{"compound": "Li2MnI4", "space_group": "I-42m", "method": "r2SCAN+U", "unit cell volume (14 atoms) [Å³]": 517.3, "volume per atom [Å³]": 36.95}
{"compound": "Hf3Zr3CN5", "space_group": "P2/m", "method": "r2SCAN+rVV10", "unit cell volume (12 atoms) [Å³]": 142.7, "volume per atom [Å³]": 11.89}
{"compound": "HfIrSn", "space_group": "P-62m", "method": "r2SCAN meta-GGA", "unit cell volume [Å³]": 170.4, "number of formula units Z": 3}
{"compound": "Ta8Pb", "space_group": "I4/mmm", "method": "HSE06 hybrid DFT", "unit cell volume (Z = 2) [Å³]": 337.1, "volume per atom [Å³]": 18.73}
{"compound": "half-Heusler TiNiSn", "space_group": "F-43m", "method": "r2SCAN meta-GGA", "unit cell volume [Å³]": 205.9, "number of formula units Z": 4, "volume per atom [Å³]": 17.16}
{"compound": "Ta3H2", "space_group": "C2/m", "method": "r2SCAN meta-GGA", "unit cell volume (10 atoms) [Å³]": 117.8}
{"compound": "CaF2", "space_group": "Fm-3m", "method": "DFT-LDA", "unit cell volume (12 atoms) [Å³]": 154.6}
{"compound": "Fr2MgTe2", "space_group": "Ibam", "method": "DFT (PBEsol)", "unit cell volume [Å³]": 903.0, "number of atoms in the cell": 20, "volume per atom [Å³]": 45.15}
{"compound": "YCdSi", "space_group": "I4/mmm", "method": "r2SCAN meta-GGA", "unit cell volume (Z = 4) [Å³]": 261.4, "volume per atom [Å³]": 21.78}
{"compound": "CuAgSe4O10", "space_group": "P-1", "method": "rVV10", "unit cell volume [Å³]": 238.4, "number of formula units Z": 1}
{"compound": "HgCd3S4", "space_group": "Pmn2_1", "method": "HSE06 hybrid DFT", "unit cell volume (16 atoms) [Å³]": 409.9}
{"compound": "WMoO2S2", "space_group": "P-6m2", "method": "vdW-DF2", "unit cell volume [Å³]": 94.85, "number of formula units Z": 1}